| compound | space group | functional | result |
|---|---|---|---|
| RbSr2F6 | Fmmm | r²SCAN | ΔE_hull 85 meV atom⁻¹; atomisation energy per atom 4.49 eV per atom; D(E_F) 0.25 per eV per atom; bare electronic specific heat coefficient γ 5.40 mJ/(mol K²); density ρ 3.86 g/cm3 |
| Ba3 Mg1 Sn3 | C2/m, no. 12 | r²SCAN | ΔE_hull 33 meV atom⁻¹; atomisation energy per atom 3.27 eV per atom; D(E_F) 0.16 per eV per atom; bare electronic specific heat coefficient γ 2.66 mJ/(mol K²); density ρ 5.11 g/cm3; ΔE_f with SOC -0.753 eV per atom |
| LaAg2As2 | I4/mmm | r²SCAN | ΔE_hull 122 meV atom⁻¹; atomisation energy per atom 3.73 eV per atom; D(E_F) 0.43 per eV per atom; bare electronic specific heat coefficient γ 5.05 mJ/(mol K²); density ρ 7.74 g/cm3 |
| Hf1 Ni9 Zr2 | P4/mmm, no. 123 | r²SCAN | ΔE_hull 44 meV atom⁻¹; atomisation energy per atom 5.39 eV per atom; D(E_F) 0.25 per eV per atom; bare electronic specific heat coefficient γ 7.2 mJ/(mol K²); density ρ 9.64 g/cm3; ΔE_f with SOC -0.421 eV per atom |
| Cu2 Mn1 Pt9 | P4/mmm, no. 123 | r²SCAN | ΔE_hull 3 meV atom⁻¹; atomisation energy per atom 5.44 eV per atom; D(E_F) 0.82 per eV per atom; bare electronic specific heat coefficient γ 23.0 mJ/(mol K²); density ρ 18.36 g/cm3; ΔE_f with SOC -0.244 eV per atom |
| As1 Fe3 N1 | I4/mcm, no. 140 | r²SCAN | ΔE_hull 107 meV atom⁻¹; atomisation energy per atom 4.33 eV per atom; D(E_F) 0.48 per eV per atom; bare electronic specific heat coefficient γ 5.60 mJ/(mol K²); density ρ 7.15 g/cm3 |
| Ca3 Ga8 Pt3 | C2/m, no. 12 | r²SCAN | ΔE_hull 29 meV atom⁻¹; atomisation energy per atom 4.04 eV per atom; D(E_F) 0.32 per eV per atom; bare electronic specific heat coefficient γ 10.6 mJ/(mol K²); density ρ 8.16 g/cm3; ΔE_f with SOC -0.740 eV per atom |
| Nb2 Se4 Ta1 | C2/m, no. 12 | r²SCAN | ΔE_hull 79 meV atom⁻¹; atomisation energy per atom 5.31 eV per atom; D(E_F) 0.32 per eV per atom; bare electronic specific heat coefficient γ 5.25 mJ/(mol K²); density ρ 8.04 g/cm3; ΔE_f with SOC -0.885 eV per atom |
| C5 O1 Sc12 | C2/m, no. 12 | r²SCAN | ΔE_hull 14 meV atom⁻¹; atomisation energy per atom 5.81 eV per atom; D(E_F) 0.46 per eV per atom; bare electronic specific heat coefficient γ 19.4 mJ/(mol K²); density ρ 3.27 g/cm3 |
| Mo1 W6 | R-3, no. 148 | r²SCAN | ΔE_hull 4 meV atom⁻¹; atomisation energy per atom 7.63 eV per atom; D(E_F) 0.40 per eV per atom; bare electronic specific heat coefficient γ 6.58 mJ/(mol K²); density ρ 17.92 g/cm3; ΔE_f with SOC 0.006 eV per atom |
| Ce1 Cl9 Cu2 K3 | C2/m, no. 12 | r2SCAN+rVV10 | ΔE_hull 66 meV atom⁻¹; atomisation energy per atom 3.68 eV per atom; D(E_F) 0.45 per eV per atom; bare electronic specific heat coefficient γ 15.9 mJ/(mol K²); density ρ 2.99 g/cm3 |
| C1 Mo2 Pu1 Si2 | P4/mmm, no. 123 | r²SCAN | ΔE_hull 0.0 meV atom⁻¹; atomisation energy per atom 5.70 eV per atom; D(E_F) 0.33 per eV per atom; bare electronic specific heat coefficient γ 4.62 mJ/(mol K²); density ρ 8.93 g/cm3; ΔE_f with SOC -0.451 eV per atom |